First-principles data

crystal & symmetry & case & theory & remark & result \\
\hline
orthorhombic barium metaphosphate & P2$_1$2$_1$2$_1$, no. 19 & - & r²SCAN & - & strongest infrared line 851 cm-1; strongest infrared line's intensity 1021 km/mol; total infrared intensity 5718 km/mol; highest polar longitudinal frequency 1335 cm-1 \\
orthorhombic ScTi$_2$N$_2$ & Immm, no. 71 & - & r²SCAN & metallic, and in good metals electrons carry most of the heat & electronic thermal conductivity by Wiedemann Franz at 300 K 27 W/(m K); bulk over shear modulus 1.36; longitudinal sound speed 8.89 km/s; transverse sound speed 5.41 km/s; mean sound speed 5.98 km/s; Debye temperature 770 K; minimum lattice thermal conductivity 2.1 W/(m K) \\
cubic Nb$_3$Sb$_2$Te$_5$ & I$\bar{4}$3m, no. 217 & hole transport & r2SCAN with spin–orbit coupling & The undoped crystal's own electrons and holes change the coefficient by 10 μV/K or more up to 10¹⁹ per cm³ at 900 K, and the second set's often at heavier doping and lower temperature too. Those values hang on the gap, and on giving electrons and holes the same relaxation time. r2SCAN usually makes a gap too narrow. HSE06 gives these bands a gap of 1.17 eV & highest power factor over relaxation time (300 K) 13 ×10¹⁰ W/(m K² s); highest power factor over relaxation time (600 K) 30 ×10¹⁰ W/(m K² s); highest power factor over relaxation time (900 K) 36 ×10¹⁰ W/(m K² s) \\
Pnma PtSi(101) on F-43m YNiBi(110) & - & - & r2SCAN+rVV10 & - & shortest distance across 2.33 Å; interface dipole 1.48 eV \\
rhombohedral NaNpSeS & R3m, no. 160 & - & r2SCAN+rVV10 shifted to the HSE06 gap & - & refractive index at 589 nm (across c) 2.63; refractive index at 589 nm (along c) 2.41 \\
tetragonal ZnBeSi$_2$N$_4$ & I$\bar{4}$, no. 82 & (101)-oriented surface & r²SCAN & may be polar & surface energy 3.00 J/m2 \\
tetragonal MgZr$_4$Pd & P4/mmm, no. 123 & - & r²SCAN & - & bulk modulus 83 GPa \\
CaYTe2 & R-3m & - & r2SCAN+rVV10 & - & daylight through a 10 nm film 81 %; width of hyperbolic range 0.06 eV; mean interband ε2 from 800 to 2500 nm 2.7 \\
rhombohedral Pb$_2$Y$_2$ZnW$_2$O$_{12}$ & R$\bar{3}$, no. 148 & (0001) biaxial strain, ε = +0.5% & HSE06 & - & calculated smallest direct gap 3.754 eV \\
hexagonal Cu$_4$AlGaO$_7$ & P6$_3$/mmc, no. 194 & - & SevenNet-0 (machine-learned potential) & - & shear modulus (Hill average) 22.80 GPa; Young's modulus (Hill average) 64.99 GPa; elastic constant C11 177.2 GPa; elastic constant C12 139.9 GPa; elastic constant C13 109.2 GPa; elastic constant C33 230.7 GPa \\
La3CoTe & P63/m & - & r2SCAN+rVV10 & - & states at Fermi level with spin-orbit coupling 0.66 per eV per atom \\
P63/mcm Sc5Ge3(0001) on Im-3m W(110), fit 2 & - & - & r2SCAN+rVV10 & - & work of separation 3.62 J/m²; shortest distance across 2.48 Å; contact potential -0.794 eV \\